At the r2SCAN meta-GGA level, tetragonal Mg$_2$Rh$_5$B$_3$ [P4/mbm, tetragonal] shows a bulk modulus B of 227 GPa.

At the r2SCAN meta-GGA level, orthorhombic Au$_3$Ga [Imm2, orthorhombic] shows an Au 5d projected DOS at the Fermi level (states/eV per Au atom) of 0.099, a Ga 4s projected DOS at the Fermi level (states/eV per Ga atom) of 0.11 and a Ga 4p projected DOS at the Fermi level (states/eV per Ga atom) of 0.35.

According to r2SCAN meta-GGA, D019 Fe$_3$Ga(11$\bar{2}$0) has a surface energy of 2.03 J/m².

At the HSE06 with spin–orbit coupling level, holes in rhombohedral Ti$_2$Ru$_3$As$_2$ [R3m, rhombohedral] shows a thermopower at 600 K for a doping level of 1e+18 cm⁻³ of 567 μV/K, a thermopower at 600 K for a doping level of 1e+19 cm⁻³ of 373 μV/K, a thermopower at 600 K for a doping level of 1e+20 cm⁻³ of 199 μV/K and a thermopower at 600 K for a doping level of 1e+21 cm⁻³ of 72 μV/K.